With HSE06, we obtain for electrons in the conduction band of Cl1 H2 O2 Sm1 (Pnma) a highest power factor over relaxation time (300 K) of 3.9 ×10¹⁰ W/(m K² s), a highest power factor over relaxation time (600 K) of 10 ×10¹⁰ W/(m K² s) and a highest power factor over relaxation time (900 K) of 17 ×10¹⁰ W/(m K² s).
Calculations on Cd1 H6 Ir1 Na1 (F-43m) (at 7.5 GPa) with HSE06 yield a lowest optical phonon at the zone centre (negative if imaginary) of 98.67 cm⁻¹.
Calculations on Al1 Ge1 Sc2 Si1 (Imm2) with HSE06 yield a volume of 18 Å³ per atom.
Calculations on Hg_{Cu} in stannite-type Cu2HgSnS4 with r2SCAN with HSE06 band edges (remark: further charges may be stable) yield a transition level above valence band (+1/0) of 0.69 eV and a transition level below conduction band (+1/0) of 0.00 eV.